Computed values

Compound; Space group; Case; Theory; Remark; Result; measured
CaLaIrGa; Amm2, orthorhombic; -; DFT (r2SCAN); -; "D(E) averaged from about 0.2 eV below to about 0.2 eV above E_F 0.646 states/eV per atom; mean Fermi velocity ⟨v_F⟩ 3.495 10⁵ m/s; direction-averaged Drude plasma frequency 3.148 eV; ρ_0λ averaged over transport directions 20.95 10⁻¹⁶ Ω m²"; -
InZr4SnN4; Cm, monoclinic; -; DFT (PBEsol); -; D(E) averaged from about 0.2 eV below to about 0.2 eV above E_F 0.337 states/eV per atom; -
TaWCN; Pmn21, orthorhombic; -; rev-vdW-DF2; -; D(E) averaged from about 0.2 eV below to about 0.2 eV above E_F 0.271 states/eV per atom; -
NiZn2Al6; P-62m, hexagonal; (10-10) face, t_film = 11.9 Å; DFT (r2SCAN); -; D(E) averaged from about 0.2 eV below to about 0.2 eV above E_F 0.321 states/eV per atom; -
Yb2Co3NiSi4; C222, orthorhombic; -; DFT (r2SCAN); -; D(E) averaged from about 0.2 eV below to about 0.2 eV above E_F 0.468 states/eV per atom; -
PtAuBi2; R-3m, rhombohedral; (11-20) face, t_film = 6.0 Å; DFT (r2SCAN); -; D(E) averaged from about 0.2 eV below to about 0.2 eV above E_F 0.560 states/eV per atom; -
MgHfNi4; F-43m, cubic; (001) plane strained biaxially by -3.6%; optB86b-vdW; -; "D(E) averaged from about 0.2 eV below to about 0.2 eV above E_F 0.649 states/eV per atom; energy difference ΔE with respect to the unstrained lattice 27.23 meV/atom; mean in-plane stress σ_∥ (positive = tensile) -9.749 GPa"; -
PtNi2In4; R-3m, rhombohedral; +1.5% strain applied along the [0001] axis; DFT (PBEsol); -; "D(E) averaged from about 0.2 eV below to about 0.2 eV above E_F 0.537 states/eV per atom; energy difference ΔE with respect to the unstrained lattice 0.496 meV/atom; tension-positive uniaxial stress 0.616 GPa"; -
HfZrN2; P-6m2, hexagonal; -; DFT (PBEsol); -; D(E) averaged from about 0.2 eV below to about 0.2 eV above E_F 0.261 states/eV per atom; -
Ag2CdVS2Te2; Fmm2; -; optB88-vdW; -; "D(E) averaged from about 0.2 eV below to about 0.2 eV above E_F 0.362 states/eV per atom; spin polarization P close to the Fermi level 82.91 %; highest spin magnetic moment among all atomic sites 1.118 μB"; -
ScInN; R-3m, rhombohedral; -; DFT (r2SCAN); -; "D(E) averaged from about 0.2 eV below to about 0.2 eV above E_F 0.275 states/eV per atom; direction-averaged Drude plasma frequency 5.208 eV; in-plane Drude plasma frequency 5.723 eV; ħω_p,c 3.985 eV; ρ_0λ averaged over transport directions 17.09 10⁻¹⁶ Ω m²; resistivity–mean free path product in the basal plane 14.69 10⁻¹⁶ Ω m²"; -
Ti2VGe6; C222; -; WC; -; D(E) averaged from about 0.2 eV below to about 0.2 eV above E_F 0.396 states/eV per atom; -
Co2TlSe2; I4/mmm, tetragonal; (101) face, t_film = 3.6 Å; PBEsol+SOC; -; "D(E) averaged from about 0.2 eV below to about 0.2 eV above E_F 0.917 states/eV per atom; largest absolute orbital contribution to an atom's magnetic moment 0.053 μB"; -
CaIrGaSn; Cmc21; -; DFT (r2SCAN); -; D(E) averaged from about 0.2 eV below to about 0.2 eV above E_F 0.449 states/eV per atom; -
Ca2Pd2Ge; C2/c, monoclinic; (100) face, t_film = 9.4 Å; rev-vdW-DF2; -; D(E) averaged from about 0.2 eV below to about 0.2 eV above E_F 0.482 states/eV per atom; -
Co2Ag3Al2; C2/m, monoclinic; (001) plane strained biaxially by -2.4%; v2-sregTM; -; D(E) averaged from about 0.2 eV below to about 0.2 eV above E_F 0.589 states/eV per atom; -
Al2LaInSi; I4mm, tetragonal; -; TASK; -; D(E) averaged from about 0.2 eV below to about 0.2 eV above E_F 0.321 states/eV per atom; -
MnPt5Ni6; Cmmm, orthorhombic; (010) face, t_film = 16.8 Å; GAM; -; "D(E) averaged from about 0.2 eV below to about 0.2 eV above E_F 1.291 states/eV per atom; spin polarization P close to the Fermi level -65.48 %; highest spin magnetic moment among all atomic sites 3.710 μB"; -
WTi2Al3; Amm2; +2.4% uniaxial strain along [001]; rSCAN; -; D(E) averaged from about 0.2 eV below to about 0.2 eV above E_F 0.638 states/eV per atom; -
WRuCo2; P4/mmm, tetragonal; -; optB88-vdW; -; "D(E) averaged from about 0.2 eV below to about 0.2 eV above E_F 0.864 states/eV per atom; mean Fermi velocity ⟨v_F⟩ 3.048 10⁵ m/s"; -
BiIn2SbTe6; Cm; +6.75% shear strain between [100] and [010]; DFT (LDA); doubtful: the k-mesh, or the interpolation on it, may be too coarse; D(E) averaged from about 0.2 eV below to about 0.2 eV above E_F 0.122 states/eV per atom; -
Zr2Co; I4/mcm; -; DFT (PBEsol); -; D(E) averaged from about 0.2 eV below to about 0.2 eV above E_F 1.240 states/eV per atom; -
Ti5Al3; Cmmm, orthorhombic; -; hybrid DFT (HSE06); -; D(E) averaged from about 0.2 eV below to about 0.2 eV above E_F 0.576 states/eV per atom; -
MnSn2 (manganese distannide); I4/mcm, tetragonal; (110) plane strained biaxially by -1.2%; DFT (r2SCAN); -; "D(E) averaged from about 0.2 eV below to about 0.2 eV above E_F 0.646 states/eV per atom; spin polarization P close to the Fermi level -37.60 %; highest spin magnetic moment among all atomic sites 3.628 μB; energy difference ΔE with respect to the unstrained lattice 2.305 meV/atom; mean in-plane stress σ_∥ (positive = tensile) -1.205 GPa"; unstrained MnSn2 (tetragonal, I4/mcm): ordered moment 2.33 μB (for Mn, 4.2 K)
In3Ga2P3Bi2; R3m, rhombohedral; -; DFT (LDA); -; D(E) averaged from about 0.2 eV below to about 0.2 eV above E_F 0.214 states/eV per atom; -
NbFeAs; P-62m, hexagonal; -; hybrid DFT (HSE06); "not the ground state; doubtful: it relaxed to a cell whose proportions differ from the given one's by over 8%"; "D(E) averaged from about 0.2 eV below to about 0.2 eV above E_F 0.311 states/eV per atom; spin polarization P close to the Fermi level 7.59 %; highest spin magnetic moment among all atomic sites 2.780 μB"; -
Ca2In; Cmcm; at 4.5 GPa; DFT (PBEsol); doubtful: the cell's symmetry or starting geometry may have kept it from a lower structure; D(E) averaged from about 0.2 eV below to about 0.2 eV above E_F 0.784 states/eV per atom; -
Cd4ZnGaN2; P-6m2; -; vdW-DF-cx; -; D(E) averaged from about 0.2 eV below to about 0.2 eV above E_F 0.394 states/eV per atom; -